{"formula": "CuIr2Mg3Y3", "sg": "P-62m, hexagonal", "xc": "r2SCAN", "average volume of yttrium atoms by Bader partitioning [Å³]": 16.3, "average volume of magnesium atoms by Bader partitioning [Å³]": 7.5, "average volume of iridium atoms by Bader partitioning [Å³]": 38.2, "average volume of copper atoms by Bader partitioning [Å³]": 37.6}